When Cl on O's site in Bi2(SO4)(TeO3)2 in C2/c (site 8f at 0.2 0.27 0.62) is calculated with HSE06 hybrid DFT (remark: further charges may be stable), the (0/+) defect level above the top of the valence band is 3.14 eV, the (0/+) defect level below the bottom of the conduction band is 1.80 eV, the (-/0) defect level above the top of the valence band is 3.38 eV and the (-/0) defect level below the bottom of the conduction band is 1.56 eV.

We ran DD-RSH-CAM on a copper-site vacancy (V_Cu) in tetragonal CuMg2GaS4 in #121 (remark: further charges may be stable) and found that its (-/0) defect level above the top of the valence band is 1.87 eV and its (-/0) defect level below the bottom of the conduction band is 2.09 eV.

We ran HSE06 hybrid DFT on a mercury-site vacancy (V_Hg) in monoclinic Mg2HgTe3 in #9 (remark: further charges may be stable) and found that its (0/2+) defect level above the top of the valence band is 0.53 eV, its (0/2+) defect level below the bottom of the conduction band is 1.54 eV, its (2-/0) defect level above the top of the valence band is 0.76 eV and its (2-/0) defect level below the bottom of the conduction band is 1.31 eV.

We ran HSE06 hybrid DFT on interstitial H in Hg2GeO4 in Fddd and found that its (0/+) defect level above the top of the valence band is 2.24 eV and its (0/+) defect level below the bottom of the conduction band is 0.04 eV.

We ran DD-RSH-CAM on a substitutional fluorine impurity at the tellurium site (F_Te) in tetragonal Ga2TeSe2 in #109 and found that its (0/+) defect level above the top of the valence band is 1.50 eV, its (0/+) defect level below the bottom of the conduction band is 1.45 eV, its (-/0) defect level above the top of the valence band is 1.63 eV and its (-/0) defect level below the bottom of the conduction band is 1.32 eV.

When a sulfur self-interstitial (S_i) in hexagonal Na6MgS4 in #186 is calculated with HSE06 hybrid DFT (remark: further charges may be stable), the (+/2+) defect level above the top of the valence band is 0.46 eV, the (+/2+) defect level below the bottom of the conduction band is 3.10 eV, the (0/+) defect level above the top of the valence band is 0.47 eV, the (0/+) defect level below the bottom of the conduction band is 3.09 eV, the (2-/0) defect level above the top of the valence band is 2.62 eV and the (2-/0) defect level below the bottom of the conduction band is 0.94 eV.

When a substitutional magnesium impurity at the calcium site (Mg_Ca) in PbCl2-type CaF2 is calculated with r²SCAN with HSE06 band edges (remark: further charges may be stable), the (0/+) defect level above the top of the valence band is 2.20 eV, the (0/+) defect level below the bottom of the conduction band is 7.82 eV, the (2-/0) defect level above the top of the valence band is 9.26 eV and the (2-/0) defect level below the bottom of the conduction band is 0.76 eV.

When the oxygen–niobium complex (O_i–Nb_Zr) in monoclinic ZrO2 is calculated with HSE06 hybrid DFT (remark: Nb_Zr–O_i(+1) is lower with its parts further apart), the (+/2+) defect level above the top of the valence band is 1.01 eV, the (+/2+) defect level below the bottom of the conduction band is 4.20 eV, the (-/+) defect level above the top of the valence band is 2.13 eV and the (-/+) defect level below the bottom of the conduction band is 3.08 eV.

We ran DD-RSH-CAM on a substitutional chlorine impurity at the oxygen site (Cl_O) in monoclinic PdSeO3 in #12 (site 4i at 0.11 0 0.87) and found that its (0/+) defect level above the top of the valence band is 2.06 eV and its (0/+) defect level below the bottom of the conduction band is 1.67 eV.

We ran HSE06 hybrid DFT on a substitutional molybdenum impurity at the hafnium site (Mo_Hf) in ferroelectric orthorhombic HfO2 and found that its (+/2+) defect level above the top of the valence band is 2.11 eV, its (+/2+) defect level below the bottom of the conduction band is 3.97 eV, its (0/+) defect level above the top of the valence band is 2.46 eV, its (0/+) defect level below the bottom of the conduction band is 3.63 eV, its (-/0) defect level above the top of the valence band is 3.81 eV and its (-/0) defect level below the bottom of the conduction band is 2.27 eV.

When a magnesium-site vacancy (V_Mg) in tetragonal BaMgAsF in #129 is calculated with r²SCAN with HSE06 band edges (remark: further charges may be stable), the (-/2+) defect level above the top of the valence band is 0.34 eV, the (-/2+) defect level below the bottom of the conduction band is 1.86 eV, the (2-/-) defect level above the top of the valence band is 0.75 eV and the (2-/-) defect level below the bottom of the conduction band is 1.45 eV.

When the hydrogen–hydrogen complex (H_i–H_i) in tetragonal ZrSiO4 in #141 is calculated with PBE0, the (0/2+) defect level above the top of the valence band is 4.24 eV and the (2-/0) defect level above the top of the valence band is 5.99 eV.

When Mn on Zn's site in ZnAl2O4 spinel in Fd-3m is calculated with HSE06 hybrid DFT, the (+/2+) defect level above the top of the valence band is 0.41 eV, the (+/2+) defect level below the bottom of the conduction band is 5.57 eV, the (0/+) defect level above the top of the valence band is 1.54 eV and the (0/+) defect level below the bottom of the conduction band is 4.45 eV.

When a copper antisite on the indium site (Cu_In) in monoclinic CuInSeS in #9 is calculated with r²SCAN with HSE06 band edges, the (-/0) defect level above the top of the valence band is 0.05 eV, the (-/0) defect level below the bottom of the conduction band is 0.96 eV, the (2-/-) defect level above the top of the valence band is 0.46 eV and the (2-/-) defect level below the bottom of the conduction band is 0.54 eV.

We ran DD-RSH-CAM on a substitutional lithium impurity at the calcium site (Li_Ca) in monoclinic CaGeSiO5 in #15 (remark: further charges may be stable) and found that its (-/0) defect level above the top of the valence band is 2.51 eV and its (-/0) defect level below the bottom of the conduction band is 5.17 eV.

We ran r2SCAN meta-GGA on a substitutional vanadium impurity at the zirconium site in amorphous zirconium-aluminum-oxygen (18.2 at.% Zr, 18.2 at.% Al and 63.6 at.% O) (mean over sites) (remark: the same calculation in HSE06 failed its lab check; a learned potential made the glass) and found that its (0/+) defect level above the top of the valence band is 1.57 eV, its (-/0) defect level above the top of the valence band is 2.38 eV and its (2-/-) defect level above the top of the valence band is 3.70 eV.

When Mg on Al's site in GaAl3Sb4 in P-43m is calculated with r²SCAN+rVV10 with HSE06 band edges, the (-/0) defect level above the top of the valence band is 0.04 eV and the (-/0) defect level below the bottom of the conduction band is 1.08 eV.

We ran r²SCAN+rVV10 with HSE06 band edges on a germanium-site vacancy (V_Ge) in triclinic Ge4SeS3 in #2 (site 2i at 0.24 0.86 0.37) and found that its (-/0) defect level above the top of the valence band is 0.09 eV, its (-/0) defect level below the bottom of the conduction band is 1.54 eV, its (2-/-) defect level above the top of the valence band is 0.17 eV and its (2-/-) defect level below the bottom of the conduction band is 1.46 eV.

When Li on Zn's site in Ba3ZnPtO6 in R-3c is calculated with r²SCAN with HSE06 band edges, the (-/0) defect level above the top of the valence band is 1.00 eV and the (-/0) defect level below the bottom of the conduction band is 3.31 eV.

We ran r²SCAN+rVV10 with HSE06 band edges on an indium antisite on the selenium site (In_Se) in orthorhombic SrIn2Se4 in #70 (site 32h at 0.02 0.25 0.59) (remark: further charges may be stable) and found that its (+/3+) defect level above the top of the valence band is 0.66 eV, its (+/3+) defect level below the bottom of the conduction band is 1.89 eV, its (0/+) defect level below the bottom of the conduction band is 0.77 eV, its (-/0) defect level above the top of the valence band is 2.07 eV and its (-/0) defect level below the bottom of the conduction band is 0.48 eV.

When hydrogen at an interstitial site (H_i) in tetragonal HgCdTe2 in #115 is calculated with DD-RSH-CAM, the (0/+) defect level above the top of the valence band is 0.96 eV and the (0/+) defect level below the bottom of the conduction band is 0.00 eV.

When interstitial Li in amorphous La2Hf2O7 (mean over sites) is calculated with HSE06 hybrid DFT (remark: this method failed its lab check; a learned potential made the glass; the carrier often lies away from the defect), the (0/+) defect level above the top of the valence band is 4.51 eV and the (0/+) defect level below the bottom of the conduction band is 0.82 eV.

We ran PBE0 on the zirconium–germanium complex (Zr_La–Ge_La) in hexagonal La2O3 (remark: Ge_La–Zr_La(0) has rearranged away from the named sites; the host may rearrange around Ge_La–Zr_La(0)) and found that its (0/2+) defect level above the top of the valence band is 3.66 eV and its (2-/0) defect level above the top of the valence band is 4.75 eV.

When copper at an interstitial site (Cu_i) in amorphous germanium-oxygen (33.3 at.% Ge and 66.7 at.% O) (mean over sites) is calculated with HSE06 hybrid DFT (remark: this method failed its lab check; a learned potential made the glass), the (+/2+) defect level above the top of the valence band is 1.49 eV, the (+/2+) defect level below the bottom of the conduction band is 3.74 eV, the (0/+) defect level above the top of the valence band is 4.63 eV, the (0/+) defect level below the bottom of the conduction band is 0.59 eV, the (-/0) defect level above the top of the valence band is 3.99 eV and the (-/0) defect level below the bottom of the conduction band is 1.23 eV.